DFT results

Formula	Space group	Functional	E<sub>inv</sub> (HSE06, negative for inverted bands) [eV]
Ag2O	P42/mnm	HSE06 with spin-orbit coupling	-0.82